* Sc3MgCu2 (P4/mmm): r2SCAN bare intraband plasma frequency ħω_p 4.17 eV, smallest eigenvalue of the unscreened plasma frequency tensor 3.68 eV, lowest plasmon energy 12.69 eV, plasmonic FOM (−Re ε/Im ε) at 633 nm 0.47, total solar absorptance of an opaque surface 40 %, luminous transmittance of a 10 nm thick film 40 %